Calculated properties

compound	symmetry	method	result
NdCo2B2	I4/mmm	r²SCAN	volume of the unit cell 126.3 Å³; number of formula units Z 2; volume per atom 12.63 Å³
Ba2SrNb2O8	R-3m, no. 166	GGA-PBEsol	volume of the unit cell (hexagonal axes, 39 atoms) 647.1 Å³; volume per atom 16.59 Å³
ScSbS2	C2/c, no. 15	r²SCAN	volume of the unit cell 381.2 Å³; number of atoms in the cell 16; volume per atom 23.83 Å³
ordered Al0.5In0.5O	I4mm, no. 107	r²SCAN+D4	volume of the unit cell (8 atoms) 119.1 Å³
YZrNi2Al	Imm2, no. 44	PET-OMat-S (machine-learned potential)	volume of the unit cell 174.5 Å³; number of formula units Z 2
MoGe2	P6222, no. 180	r²SCAN	volume of the unit cell 135.4 Å³; number of atoms in the cell 9
Cs2MoOBr5	I4mm, no. 107	HSE	volume of the unit cell (18 atoms) 651.1 Å³
CaCdO2	P4/mmm, no. 123	PET-OMat-S (machine-learned potential)	volume of the unit cell 55.59 Å³; number of atoms in the cell 4
In2BSb3	P-3m1, no. 164	r²SCAN	volume of the unit cell (6 atoms) 145.6 Å³; volume per atom 24.26 Å³
Sc5Mg4Co2	Pbam, no. 55	r²SCAN	volume of the unit cell 451.4 Å³; number of atoms in the cell 22
SrZn2Sb2	P-3m1, no. 164	r²SCAN+rVV10	volume of the unit cell (5 atoms) 133.9 Å³
Zn3In3As2PTe3	Cm	HISS	volume of the unit cell 665.2 Å³; number of formula units Z 2
Ca2BiNbO6	P4/mmm	GGA-PBE	volume of the unit cell 150.9 Å³; number of atoms in the cell 10
TiSiO4	I41/amd	r²SCAN	volume of the unit cell (24 atoms) 233.1 Å³
MgZn4S3Te2	Imm2, no. 44	PET-OMat-S (machine-learned potential)	volume of the unit cell 488.2 Å³; number of atoms in the cell 20
Sr4Sn3	I-43d, no. 220	GGA-PBE	volume of the unit cell (Z = 4) 1047 Å³; volume per atom 37.39 Å³